CaIr2In7 in I4/mmm
functional: r2SCAN meta-GGA
a: 4.588 Å
lattice parameter c: 21.65 Å

In3AlSb4 in P-1
functional: r2SCAN meta-GGA
a: 4.221 Å
b-axis lattice constant: 7.279 Å
lattice parameter c: 7.436 Å

MgScTiCSn in Pmmm
functional: r2SCAN meta-GGA
a: 4.278 Å
b-axis lattice constant: 4.359 Å
lattice parameter c: 4.512 Å
theoretical density: 4.891 g/cm³
average nearest-neighbour interatomic distance: 2.353 Å
shortest Ti–X distance (X in the first shell): 2.139 Å

alpha-Zr
functional: BLYP
a: 3.267 Å
lattice parameter c: 5.230 Å
measured: a = 3.232, c = 5.147 Å

ordered Ga1.5Al0.5NAs in P3m1
functional: r2SCAN meta-GGA
a: 3.556 Å
lattice parameter c: 11.97 Å
theoretical density: 5.244 g/cm³
average nearest-neighbour interatomic distance: 2.089 Å

Zr4AuIn3 in P4/mmm
functional: r2SCAN meta-GGA
a: 3.141 Å
lattice parameter c: 17.27 Å
theoretical density: 8.832 g/cm³
average nearest-neighbour interatomic distance: 3.077 Å

Fe3Ir in P6_3/mmc
functional: r2SCAN meta-GGA
a: 5.065 Å
lattice parameter c: 3.974 Å
theoretical density: 13.53 g/cm³
average nearest-neighbour interatomic distance: 2.440 Å
average distance from Ir to its 12 nearest neighbors: 2.520 Å

GdIr2Ga2 in I4/mmm, under uniaxial strain of +1% in the [001] direction
functional: DFT (PBEsol)
a: 4.180 Å
lattice parameter c: 10.07 Å
theoretical density: 12.85 g/cm³
average nearest-neighbour interatomic distance: 2.603 Å
shortest Ir–X distance (X in the first shell): 2.452 Å
maximum distance from Ir to its first-shell neighbors: 2.452 Å

Ru9Ni in P-6m2, -2.4% biaxial strain parallel to (0001)
functional: r2SCAN meta-GGA
a: 2.635 Å
lattice parameter c: 21.38 Å
theoretical density: 12.51 g/cm³
average nearest-neighbour interatomic distance: 2.610 Å
shortest Ni–X distance (X in the first shell): 2.567 Å
maximum distance from Ni to its first-shell neighbors: 2.635 Å

Au2Ga in I4/mmm
functional: DFT (PBEsol)
remark: doubtful: the k-mesh, or the interpolation on it, may be too coarse
a: 3.390 Å
lattice parameter c: 8.710 Å
average distance from Ga to its 14 nearest neighbors: 2.977 Å

CdI2-type HfS2, +0.75% biaxial strain parallel to (0001)
functional: r2SCAN+D3(BJ)
a: 3.647 Å
lattice parameter c: 5.845 Å
theoretical density: 5.984 g/cm³
average nearest-neighbour interatomic distance: 2.540 Å
shortest Hf–X distance (X in the first shell): 2.540 Å
maximum distance from Hf to its first-shell neighbors: 2.540 Å
measured: unstrained HfS2 (P-3m1): a = 3.623 Å; unstrained HfS2 (hexagonal, P-3m1): density 6.03 g/cm³ (theoretical density)

Ba2ZnAs2 in C2/c, Au substitutional on Zn, 1/6 substitution
functional: DFT (PBEsol)
a: 9.433 Å
b-axis lattice constant: 13.39 Å
lattice parameter c: 6.508 Å
average distance from the dopant site to its 4 nearest neighbors: 2.674 Å
relative variation of the volume per atom: 0.584 %